DFT results

formula & symmetry & case & theory & calculated widest gap near the Fermi level [eV] & calculated gap between filled and empty levels [eV] \\
\hline
KNa$_2$LaCl$_6$ & R3 & La$_\text{Na}$ (q = 0) center (site 2 of 2), 30-atom simulation cell & HSE & 4.786 & 0.242 \\